First-principles data

## AgMgGaTe<sub>3</sub> (C222<sub>1</sub>), pair: Ag Mg
a learned potential, in random cells that it relaxed and DFT didn't results
ordering energy by a learned potential, in cells that it relaxed and DFT didn't: 30 meV per atom